First-principles data

[DFT-r2SCAN] Mo₂Y₄Si₃C₃ (C2/c): ⟨q_Bader⟩(Y) = 1.67 e, ⟨q_Bader⟩(Mo) = 0.93 e, ⟨q_Bader⟩(Si) = -1.03 e, ⟨q_Bader⟩(C) = -1.81 e
[r2SCAN+D3(BJ)] Pt₂NbSe₃Te₃ (P3m1): volume = 23.9 Å³ per atom